First-principles data

| Formula | Symmetry | Functional | D(EF) with spin-orbit interaction [per eV per atom] |
|---|---|---|---|
| Au1 Co2 Y6 | Immm, #71 | r²SCAN | 0.73 |
| B1 Pd2 Pt4 Y2 | I4/mmm, #139 | r²SCAN | 0.45 |
| Ba1 Ir1 Zn3 | P4/nmm, #129 | r²SCAN | 0.48 |
| Ga1 Ir1 Y1 | Pnma, #62 | r²SCAN | 0.71 |
| Ge1 Pt6 Y2 | C2/m, #12 | r²SCAN | 0.36 |
| Ca8 Pd3 Pt2 | Cmmm, #65 | r²SCAN | 0.32 |
| Au2 Bi8 Rh3 | Cmmm, #65 | r2SCAN+rVV10 | 0.54 |
| Ca2Pt5InAl2 | P4/mbm | r²SCAN | 0.35 |